With r2SCANh, of the electrons alone, at long wavelengths, we obtain for Hf₂TiO₆ (No. 29) a refractive index of 2.207 and a birefringence of 0.120. With DD-RSH-CAM, we obtain for Zn on S's site in Mg3ZnS4 (P-43m) a transition level above valence band (+1/0) of 3.54 eV, a transition level below conduction band (+1/0) of 1.57 eV, a transition level above valence band (0/-1) of 4.52 eV and a transition level below conduction band (0/-1) of 0.59 eV. With r2SCAN with HSE06 band edges, we obtain for a Zn_{Ti} center in tetragonal Zn₂TiO₄ (Δμ at the growth limit of lowest defect ΔH_f) a formation energy with Fermi level at valence band top (charge -2) of 5.45 eV. Calculations on a Ba₀.₅Sr₀.₅TiO₃/SrTiO₃ heterostructure, pseudomorphic on Ba₀.₅Sr₀.₅TiO₃(001) with a dielectric-dependent hybrid+SOC (remark: this method failed a lab check: barrier for electrons) yield an electron barrier from the first layer into the second of 0.095 eV. Calculations on Rh₃IrAl₄ (No. 123) with SevenNet-0 (machine-learned potential) (remark: without LO-TO splitting) yield a top optical phonon of 382 cm⁻¹. Calculations on Cu3Au13 (Amm2) with DFT (r2SCAN) yield a states at the Fermi level per eV per atom of its element (Cu 3d) of 0.089 and a states at the Fermi level per eV per atom of its element (Au 5d) of 0.086. Calculations on Mg_{Ti}-Al_{Ti} in anatase (TiO₂) with hybrid DFT (HSE06) (remark: shallow levels aren't counted) yield a lowest stable charge of -3 e. With DFT (r2SCAN), we obtain for Zr₃Ni₂Si₄ (No. 12) an electrons per atom (filled shells, Zr 4d) of 3.2, a band centre from the Fermi level (filled shells, Zr 4d) of -2.63 eV, an electrons per atom (filled shells, Ni 3d) of 8.9, a band centre from the Fermi level (filled shells, Ni 3d) of -2.55 eV, an electrons per atom (filled shells, Si 3p) of 3.0 and a band centre from the Fermi level (filled shells, Si 3p) of -3.92 eV.